DFT results

HfBaAs₂ (R3̄m) by PET-OMat-S (machine-learned potential) -> unit-cell volume (hexagonal axes) 323.5 Å³, number of formula units Z 3, volume per atom 26.96 Å³
TiTl₄O₄ (P4₂/n) by r2SCAN -> unit-cell volume (Z = 2) 401.2 Å³
FeBa₄O₅ (Pmmm) by r2SCAN+U -> conventional cell volume 382.2 Å³, number of atoms in the cell 20
HfZrSiGe (Pmn21) by PBEsol -> unit-cell volume 140.4 Å³, number of formula units Z 2, volume per atom 17.56 Å³
TiTa2Mo (Immm) by r2SCAN -> conventional cell volume (Z = 2) 137.0 Å³, volume per atom 17.12 Å³
Re₃Mo₃Hf (P6̄m2) by r2SCAN+rVV10 -> unit cell volume 113.7 Å³, number of formula units Z 1, volume per atom 16.24 Å³
marcasite-type ruthenium diarsenide (Pnnm) by PW91 -> volume of the unit cell (Z = 2) 103.6 Å³
In₃CuAg₂Au₉ (P3m1) by PBE -> volume of the conventional unit cell (15 atoms) 313.6 Å³
H₂Cd₂O₃ (P3̄m1) by vdW-DF-cx -> unit cell volume 77.40 Å³, number of atoms in the cell 7, volume per atom 11.06 Å³
Fe₂HoBaO₅ (P4/mmm) by PBE -> volume of the unit cell 115.2 Å³, number of atoms in the cell 9, volume per atom 12.80 Å³
Nd₃Ba₃NaSi₆O₂₀ (Ama2) by r2SCAN -> unit cell volume (132 atoms) 2017 Å³
SrBaPF (P4/nmm) by PBEsol -> cell volume (Z = 2) 213.9 Å³
Ni₂PtPdHf₄Si₄ (Pm) by HSE06 -> conventional cell volume 206.4 Å³, number of atoms in the cell 12, volume per atom 17.20 Å³
rock-salt PbTe (Fm-3m) by r2SCAN+D3 -> cell volume V (8 atoms) 273.8 Å³, volume per atom 34.22 Å³
PtTiSi (F4̄3m) by r2SCAN -> cell volume V 202.5 Å³, number of formula units Z 4
pyrite-type platinum diantimonide (Pa3̄) by revPBE+D3 -> unit cell volume 266.4 Å³, number of formula units Z 4, volume per atom 22.20 Å³
Cd₆ZnMgS₃Se₅ (Cm) by PET-OMat-S (machine-learned potential) -> unit cell volume 873.3 Å³, number of formula units Z 2
SrBC₃N₃ (R3̄c) by r2SCAN -> unit cell volume (hexagonal axes) 682.6 Å³, number of formula units Z 6
Sr3Ga2O6 (R3c) by r2SCAN -> conventional cell volume (hexagonal axes) 3168 Å³, number of formula units Z 18
ZrHf₃S₂Se₆ (Pm) by PET-MAD-S 1.6+D3(BJ) (machine-learned potential) -> volume of the conventional unit cell 295.7 Å³, number of formula units Z 1, volume per atom 24.64 Å³
Mo₆MgO₁₂ (R3̄) by r2SCAN -> cell volume (hexagonal axes) 677.2 Å³, number of formula units Z 3, volume per atom 11.88 Å³
NaLaZrO4 (Pnma) by r2SCAN -> unit cell volume 392.0 Å³, number of atoms in the cell 28
Pd5Al2 (Pnma) by r2SCAN -> volume of the conventional unit cell 404.6 Å³, number of atoms in the cell 28
LuTiTaO6 (Pna21) by r2SCAN -> cell volume 412.6 Å³, number of formula units Z 4
Sn₂Pb₃S₅ (C2/m) by PBEsol -> unit-cell volume (Z = 2) 498.3 Å³
Mn₁₀ZnN₈ (C2/m) by r2SCAN -> volume of the unit cell 391.4 Å³, number of atoms in the cell 38
Be₄Se₃O (P4̄3m) by GFN1-xTB (tight binding) -> conventional cell volume 118.0 Å³, number of formula units Z 1
Ni10SnGeO8(BO3)4 (P21/m) by r2SCAN+U -> unit cell volume 683.3 Å³, number of formula units Z 2
AlZn₂MgCa (I4̄m2) by PBEsol -> unit cell volume 202.4 Å³, number of atoms in the cell 10, volume per atom 20.24 Å³
LiC2O2 (C2/m) by BLYP+D3 -> unit cell volume 221.7 Å³, number of atoms in the cell 20
Al₈Co₄Hf (I4/mmm) by r2SCAN -> unit cell volume (26 atoms) 349.4 Å³, volume per atom 13.44 Å³
TiZrCa₂O₆ (P4/mmm) by MACE-MPA-0 (machine-learned potential) -> volume of the unit cell 131.6 Å³, number of atoms in the cell 10